crystal & symmetry & theory & remark & result \\
\hline
AgIn3P2Se2 & P-4m2 & r2SCAN+rVV10 and r2SCAN & signs depend on the cell's orientation & piezoelectric strain coefficient d15 8.2 pC/N; piezoelectric strain coefficient d31 2.3 pC/N \\
TiVO3 & R3c & r2SCAN+U and HSE06 & signs depend on the cell's orientation & piezoelectric strain coefficient d15 -26.1 pC/N; piezoelectric strain coefficient d22 -3.0 pC/N; piezoelectric strain coefficient d31 -1.7 pC/N; piezoelectric strain coefficient d33 -5.6 pC/N \\
YNiSb & F-43m & r2SCAN meta-GGA & signs depend on the cell's orientation & piezoelectric strain coefficient d14 7.5 pC/N \\
ordered MoTe1.5Se0.5 & P3m1 & r2SCAN+rVV10 and r2SCAN & signs depend on the cell's orientation & piezoelectric strain coefficient d15 1.4 pC/N; piezoelectric strain coefficient d22 0.3 pC/N; piezoelectric strain coefficient d31 -0.1 pC/N; piezoelectric strain coefficient d33 4.2 pC/N \\
GaAlTeO6 & P42nm & r2SCAN meta-GGA & signs depend on the cell's orientation & piezoelectric strain coefficient d15 0.2 pC/N; piezoelectric strain coefficient d31 0.0 pC/N; piezoelectric strain coefficient d33 0.0 pC/N \\
Cu2SiS3 & Imm2 & r2SCAN meta-GGA & signs depend on the cell's orientation & piezoelectric strain coefficient d15 3.8 pC/N; piezoelectric strain coefficient d24 1.6 pC/N; piezoelectric strain coefficient d31 2.6 pC/N; piezoelectric strain coefficient d32 0.7 pC/N; piezoelectric strain coefficient d33 -1.6 pC/N \\
ordered Cd0.2Zn0.8S & P3m1 & r2SCAN meta-GGA & signs depend on the cell's orientation & piezoelectric strain coefficient d15 -6.1 pC/N; piezoelectric strain coefficient d22 1.3 pC/N; piezoelectric strain coefficient d31 -1.5 pC/N; piezoelectric strain coefficient d33 2.3 pC/N \\
YBi3Cr4O12 & Pm & r2SCAN+U and HSE06 & signs depend on the cell's orientation & piezoelectric strain coefficient d11 -2.0 pC/N; piezoelectric strain coefficient d12 -0.7 pC/N; piezoelectric strain coefficient d13 3.4 pC/N; piezoelectric strain coefficient d15 -3.1 pC/N; piezoelectric strain coefficient d24 -4.7 pC/N; piezoelectric strain coefficient d26 8.7 pC/N \\
cubic AgIn5S8 & - & r2SCAN meta-GGA & signs depend on the cell's orientation & piezoelectric strain coefficient d14 -4.0 pC/N \\
Sr2FeGaO5 & Cmc21 & r2SCAN+U and HSE06 & signs depend on the cell's orientation & piezoelectric strain coefficient d15 -0.1 pC/N; piezoelectric strain coefficient d24 2.4 pC/N; piezoelectric strain coefficient d31 -3.0 pC/N; piezoelectric strain coefficient d32 2.5 pC/N; piezoelectric strain coefficient d33 3.6 pC/N \\
Nb3Sb2Te5 & I-43m & r2SCAN meta-GGA & signs depend on the cell's orientation & piezoelectric strain coefficient d14 -0.7 pC/N \\
BaMo2TeO9 & P21 & r2SCAN meta-GGA & signs depend on the cell's orientation & piezoelectric strain coefficient d34 7.5 pC/N; piezoelectric strain coefficient d36 15.4 pC/N \\
ordered GeTe0.5Se0.5 & R3m & r2SCAN+rVV10 and r2SCAN & signs depend on the cell's orientation & piezoelectric strain coefficient d15 40.6 pC/N; piezoelectric strain coefficient d22 -23.5 pC/N; piezoelectric strain coefficient d31 -9.5 pC/N; piezoelectric strain coefficient d33 44.7 pC/N \\
terbium indate & P63cm & r2SCAN meta-GGA & signs depend on the cell's orientation & piezoelectric strain coefficient d15 0.2 pC/N; piezoelectric strain coefficient d31 -0.2 pC/N; piezoelectric strain coefficient d33 0.2 pC/N \\
BiGaO3 & Pmc21 & r2SCAN meta-GGA & signs depend on the cell's orientation & piezoelectric strain coefficient d15 82.5 pC/N; piezoelectric strain coefficient d24 26.3 pC/N; piezoelectric strain coefficient d31 -7.4 pC/N; piezoelectric strain coefficient d32 4.3 pC/N; piezoelectric strain coefficient d33 22.8 pC/N \\
HfO2 & Pca21 & r2SCAN meta-GGA & signs depend on the cell's orientation & piezoelectric strain coefficient d15 3.1 pC/N; piezoelectric strain coefficient d24 -6.5 pC/N; piezoelectric strain coefficient d31 3.6 pC/N; piezoelectric strain coefficient d32 1.7 pC/N; piezoelectric strain coefficient d33 1.6 pC/N \\
CaAl2O4 & P63 & r2SCAN meta-GGA & signs depend on the cell's orientation & piezoelectric strain coefficient d14 0.0 pC/N; piezoelectric strain coefficient d15 -11.3 pC/N; piezoelectric strain coefficient d31 -0.2 pC/N; piezoelectric strain coefficient d33 -4.3 pC/N \\
Hf2TiPt4Sb4 & I-42m & r2SCAN meta-GGA & signs depend on the cell's orientation & piezoelectric strain coefficient d14 -1.4 pC/N; piezoelectric strain coefficient d36 -0.4 pC/N \\
stannite CZSiS & - & r2SCAN meta-GGA & signs depend on the cell's orientation & piezoelectric strain coefficient d14 -2.3 pC/N; piezoelectric strain coefficient d36 -1.5 pC/N \\
BiFe2ScO6 & R3 & r2SCAN+U and HSE06 & signs depend on the cell's orientation & piezoelectric strain coefficient d11 1.0 pC/N; piezoelectric strain coefficient d14 0.6 pC/N; piezoelectric strain coefficient d15 10.8 pC/N; piezoelectric strain coefficient d22 2.4 pC/N; piezoelectric strain coefficient d31 1.4 pC/N; piezoelectric strain coefficient d33 7.9 pC/N \\
SrCaSn2O6 & Pmn21 & r2SCAN meta-GGA & signs depend on the cell's orientation & piezoelectric strain coefficient d15 -3.1 pC/N; piezoelectric strain coefficient d24 -0.6 pC/N; piezoelectric strain coefficient d31 1.0 pC/N; piezoelectric strain coefficient d32 0.2 pC/N; piezoelectric strain coefficient d33 -1.6 pC/N \\
BiMg2ZrO6 & R3 & r2SCAN and HSE06 & signs depend on the cell's orientation & piezoelectric strain coefficient d11 0.3 pC/N; piezoelectric strain coefficient d14 -3.4 pC/N; piezoelectric strain coefficient d15 -6.1 pC/N; piezoelectric strain coefficient d22 -1.5 pC/N; piezoelectric strain coefficient d31 1.4 pC/N; piezoelectric strain coefficient d33 2.5 pC/N \\
CsIn3 & I-4m2 & r2SCAN meta-GGA & signs depend on the cell's orientation & piezoelectric strain coefficient d15 11.2 pC/N; piezoelectric strain coefficient d31 -2.1 pC/N \\
La3FeAlS7 & P63 & r2SCAN and HSE06 & signs depend on the cell's orientation & piezoelectric strain coefficient d14 -3.2 pC/N; piezoelectric strain coefficient d15 2.8 pC/N; piezoelectric strain coefficient d31 18.7 pC/N; piezoelectric strain coefficient d33 -53.3 pC/N \\